DFT results

K3CeNp2S6 [C2/m] was studied in r2SCAN+rVV10, where its other spins edge below the valence band top equals 2.32 eV and its other spins edge above the conduction band bottom equals 0.41 eV.
Within r2SCAN+U, MgV3(SO4)6 [P1] is found to have an other spins edge below the valence band top of 1.38 eV and an other spins edge above the conduction band bottom of 1.05 eV.
Er3Fe5O12 [Ia-3d] was studied in r2SCAN+U, where its other spins edge below the valence band top equals 0.09 eV and its other spins edge above the conduction band bottom equals 0.59 eV.
CuTi3Sn2(PO4)6 [P1] was studied in r2SCAN+U, where its other spins edge below the valence band top equals 0.18 eV and its other spins edge above the conduction band bottom equals 0.62 eV.
Within r2SCAN+U, ZnCr(BO3)2 [R-3] is found to have an other spins edge below the valence band top of 0.38 eV and an other spins edge above the conduction band bottom of 2.25 eV.
Within r2SCAN+U, Co2OF3 [Cmcm] is found to have an other spins edge below the valence band top of 0.12 eV and an other spins edge above the conduction band bottom of 2.24 eV.
Within r2SCAN+U+rVV10, TlCaVCl6 [P312] is found to have an other spins edge below the valence band top of 0.29 eV and an other spins edge above the conduction band bottom of 1.20 eV.
Within r2SCAN+U, MgCoMn3O8 [R-3m] is found to have an other spins edge below the valence band top of 0.18 eV and an other spins edge above the conduction band bottom of 0.55 eV.
Na3VCl6 [C2] was studied in r2SCAN+U+rVV10, where its other spins edge below the valence band top equals 0.94 eV and its other spins edge above the conduction band bottom equals 1.23 eV.
Within r2SCAN+rVV10, K2TaCl6 [Fm-3m] is found to have an other spins edge below the valence band top of 3.09 eV and an other spins edge above the conduction band bottom of 0.41 eV.
Within r2SCAN+U, Li2SrMnCl6 [R3] is found to have an other spins edge below the valence band top of 0.73 eV and an other spins edge above the conduction band bottom of 0.23 eV.
Within r2SCAN+rVV10, Na2CdUSe4 [P2/m] is found to have an other spins edge below the valence band top of 1.03 eV and an other spins edge above the conduction band bottom of 0.84 eV.